First-principles data

| Crystal | Symmetry | Case | Theory | Remark | Result |
|---|---|---|---|---|---|
| CGa3N3Si | Pm, No. 6 | N monovacancy (V_N) | r2SCAN, against HSE06's band edges | - | donor transition level below the conduction band minimum 1.03 eV; acceptor level above the VBM 3.07 eV; deepest defect transition level, from the nearer of the VBM and CBM 1.03 eV |
| ordered In0.25Al0.75Sb | P-43m, No. 215 | Cr replacing In (Cr_In) | r2SCAN+rVV10, against HSE06's band edges | - | donor transition level below the conduction band minimum 1.38 eV; acceptor level above the VBM 0.73 eV; deepest defect transition level, from the nearer of the VBM and CBM 0.73 eV |
| beta-InSe | P63/mmc | Ti on Se's site | r2SCAN+rVV10, against HSE06's band edges | - | donor transition level below the conduction band minimum 0.16 eV; acceptor level above the VBM 1.07 eV; deepest defect transition level, from the nearer of the VBM and CBM 0.25 eV; defect PL peak position 0.01 eV; defect capture barrier Eb (classical) 0.00 eV |
| β-As2Mg3 | P-3m1, No. 164 | H in an interstitial position (H_i) | r2SCAN, against HSE06's band edges | - | donor transition level below the conduction band minimum 0.87 eV; deepest defect transition level, from the nearer of the VBM and CBM 0.66 eV; acceptor level above the VBM 0.66 eV; defect formation energy of interstitial hydrogen in the +1 charge state for EF at the top of the valence band 1.22 eV |
| BN | F-43m, No. 216 | Hg replacing B (Hg_B) | r2SCAN, against HSE06's band edges | - | donor transition level below the conduction band minimum 4.64 eV; acceptor level above the VBM 1.97 eV; deepest defect transition level, from the nearer of the VBM and CBM 1.97 eV |
| Cu4Mo5O17 | P-1, No. 2 | Ru replacing Mo (Ru_Mo) | r2SCAN, against HSE06's band edges | - | donor transition level below the conduction band minimum 1.11 eV; acceptor level above the VBM 0.89 eV; deepest defect transition level, from the nearer of the VBM and CBM 0.78 eV |
| AlO4Ta | C2/m, No. 12 | Ni in an interstitial position (Ni_i) | r2SCAN, against HSE06's band edges | - | donor transition level below the conduction band minimum 1.49 eV; deepest defect transition level, from the nearer of the VBM and CBM 2.67 eV |
| HfN3Ta | Pnma, No. 62 | Al replacing Hf (Al_Hf) | r2SCAN, against HSE06's band edges | - | donor transition level below the conduction band minimum 0.45 eV; deepest defect transition level, from the nearer of the VBM and CBM 0.08 eV; Al acceptor level above the valence band maximum 0.08 eV |
| BaO9Ti4 | Pmmn, No. 59 | Se in an interstitial position (Se_i) | r2SCAN, against HSE06's band edges | - | donor transition level below the conduction band minimum 1.65 eV; acceptor level above the VBM 2.96 eV; deepest defect transition level, from the nearer of the VBM and CBM 2.13 eV |
| ordered Mg0.5Cd0.5Se | P-4m2, No. 115 | Sb replacing Se (Sb_Se) | r2SCAN+rVV10, against HSE06's band edges | - | donor transition level below the conduction band minimum 1.78 eV; acceptor level above the VBM 1.32 eV; deepest defect transition level, from the nearer of the VBM and CBM 1.18 eV; defect PL peak position 0.95 eV; defect capture barrier Eb (classical) 0.61 eV |
| BaBi2O4 | C2/m | interstitial Mg | r2SCAN+rVV10, against HSE06's band edges | - | donor transition level below the conduction band minimum 0.27 eV; deepest defect transition level, from the nearer of the VBM and CBM 0.27 eV |
| ordered In0.75Ga0.25Sb | P-43m, No. 215 | Al in an interstitial position (Al_i) | a hydrogen-like model (on r2SCAN+rVV10's band mass) | a hydrogen-like estimate | donor transition level below the conduction band minimum 0.00 eV |
| Be3MgSe4 | P-4m2, No. 115 | As replacing Se (As_Se) | r2SCAN, against HSE06's band edges | - | donor transition level below the conduction band minimum 3.18 eV; dopant acceptor level above the VBM 1.51 eV; deepest defect transition level, from the nearer of the VBM and CBM 1.51 eV |
| Ca5N6Si2 | C2/m, No. 12 | O replacing N (O_N) | r2SCAN+rVV10, against HSE06's band edges | - | donor transition level below the conduction band minimum 0.29 eV; deepest defect transition level, from the nearer of the VBM and CBM 0.29 eV |
| Bi4As2Se3 | P-3m1 | interstitial Al | a hydrogen-like model (on r2SCAN+rVV10's band mass) | a hydrogen-like estimate | donor transition level below the conduction band minimum 0.00 eV |
| Al2Ge2O7 | C2/c, No. 15 | H in an interstitial position (H_i) | r2SCAN, against HSE06's band edges | - | donor transition level below the conduction band minimum 1.21 eV; acceptor level above the VBM 4.41 eV; deepest defect transition level, from the nearer of the VBM and CBM 1.21 eV; E_f(H_i⁺) at the VBM referenced to H2(g) -2.29 eV |